Computed values

r²SCAN gives Al2S3 (R-3m, no. 166) an e-ph coupling parameter for 0.1 excess electrons per atom using the r²SCAN functional of 0.28, a logarithmic moment ω_log of the r2SCAN Eliashberg spectral function at a doping level of 0.1 e⁻/atom of 22.3 meV, a Tc (anisotropic, r2SCAN, 0.1 e⁻/atom doping) of 0.0 K and a Tc at 0.1 e/atom electron doping (r2SCAN) of 0.0 K.